DFT results

## C$_7$H$_7$N$_5$O$_3$ [No. 2]
r2SCAN+rVV10 results
enthalpy of formation: -0.34 eV/atom

## YCu$_2$ [No. 74]
RPBE results
enthalpy of formation: -0.28 eV/atom

## Sc$_3$ZnIn$_3$ [No. 12]
r2SCAN results
enthalpy of formation: -0.41 eV/atom

## Cs$_2$TlIBr$_2$ [No. 139]
r2SCAN+rVV10 results
enthalpy of formation: -1.56 eV/atom

## Ag$_2$ZnSiS$_4$ [No. 82]
r2SCAN results
enthalpy of formation: -0.61 eV/atom

## VSbO$_4$ (vanadium antimonate) [No. 52]
r2SCAN results
enthalpy of formation: -2.06 eV/atom

## Na$_2$Ca$_2$ReO$_6$ [No. 12]
r2SCAN results
enthalpy of formation: -2.33 eV/atom

## Ca17CuMo5ReO36 [P1]
r2SCAN results
enthalpy of formation: -2.83 eV/atom

## Ni5In2Sn [I4/mmm]
r2SCAN results
enthalpy of formation: -0.03 eV/atom

## Sn2Ge3 [R-3m]
r2SCAN results
enthalpy of formation: 0.08 eV/atom

## Cs$_2$GeCl$_2$I$_2$ [No. 139]
TPSS results
remark: doubtful: it includes the strain energy of another functional's geometry
enthalpy of formation: -1.37 eV/atom

## Cu$_2$MnIn [No. 225]
r2SCANh results
enthalpy of formation: -0.10 eV/atom

## C$_{24}$H$_{18}$N$_4$O$_6$PdS$_2$ [No. 2]
r2SCAN+rVV10 results
enthalpy of formation: -0.17 eV/atom

## RbIn$_2$AcCl$_6$ [No. 146]
r2SCAN+rVV10 results
enthalpy of formation: -1.96 eV/atom

## Na$_2$Re$_3$S$_6$ [No. 15]
r2SCAN results
enthalpy of formation: -0.87 eV/atom

## Fe$_3$O$_4$ (ferrosoferric oxide) [No. 74]
r2SCAN+U results
enthalpy of formation: -1.65 eV/atom
lab value: Fe3O4 (cubic, Fd-3m): formation enthalpy = -1120.5 kJ/mol (298 K)

## tetragonal sodium tetrathiophosphate [No. 114]
r2SCAN+rVV10 results
enthalpy of formation: -1.06 eV/atom

## CaMgPb2P4 [I-4]
HSE06 results
enthalpy of formation: -0.21 eV/atom

## Mg$_2$CdZnTe$_4$ [No. 115]
TM results
enthalpy of formation: -0.57 eV/atom

## Ba$_3$Cu$_2$Al$_7$ [No. 166]
r2SCAN results
enthalpy of formation: -0.23 eV/atom

## Cs2Sb [Pnma]
r2SCAN+D3(BJ)-ATM results
enthalpy of formation: -0.60 eV/atom

## Zr$_2$AgGa$_3$ [No. 166]
PBEsol results
enthalpy of formation: -0.48 eV/atom

## beta-gallium monosulfide
r2SCAN-L results
enthalpy of formation: -0.76 eV/atom
lab value: formation enthalpy = -194.1 kJ/mol (298 K)

## CsLiSeO$_4$ [No. 159]
r2SCAN results
enthalpy of formation: -1.56 eV/atom

## Ta$_3$Ru$_4$Al [No. 166]
MACE-MPA-0 (machine-learned potential) results
enthalpy of formation: -0.51 eV/atom

## Ti$_2$TaNbCo$_4$Al$_4$ [No. 8]
vdW-DF-C09 results
remark: doubtful: it includes the strain energy of another functional's geometry
enthalpy of formation: -0.34 eV/atom

## YZrSb2 [R-3m]
HSE06 results
enthalpy of formation: -1.05 eV/atom

## NaCaB$_5$O$_9$ [No. 14]
r2SCAN results
enthalpy of formation: -2.73 eV/atom

## Ga$_4$Te$_2$SeS [No. 160]
r2SCAN+D3(BJ) results
enthalpy of formation: -0.53 eV/atom

## pyrite-type ruthenium diselenide
vdW-DF2 results
enthalpy of formation: -0.32 eV/atom
lab value: formation enthalpy = -175.3 kJ/mol, or -0.60562 eV/atom (298 K)

## Na$_2$PtO$_2$ [No. 71]
r2SCAN results
enthalpy of formation: -1.25 eV/atom

## Mg$_2$Pd$_4$InSb [No. 166]
r2SCAN results
enthalpy of formation: -0.66 eV/atom